formula & space group & theory & result \\
\hline
YFe2Al2C & No. 123 & MS-PBEl & cell volume V 82.18 Å³; number of atoms in the cell 6 \\
L10 VPt & - & r²SCAN & unit cell volume (2 atoms) 28.07 Å³ \\
tin & No. 69 & HSE06 & conventional cell volume 107.6 Å³; number of atoms in the cell 4 \\
CdHgTe2 & No. 156 & GGA-PBEsol & conventional cell volume (4 atoms) 136.9 Å³; volume per atom 34.22 Å³ \\
LaZn2Al & Cmcm & r²SCAN & volume of the unit cell (Z = 4) 330.1 Å³ \\
BaTiNb2O8 & No. 164 & rev-vdW-DF2 & unit cell volume (12 atoms) 208.7 Å³; volume per atom 17.39 Å³ \\
Au3CuSn4 & No. 10 & GGA-PBEsol & volume of the conventional unit cell 172.3 Å³; number of formula units Z 1; volume per atom 21.54 Å³ \\
Na2LiAlI4 & I4/mmm & PET-OMat-S (machine-learned potential) & unit cell volume (Z = 2) 537.1 Å³; volume per atom 33.57 Å³ \\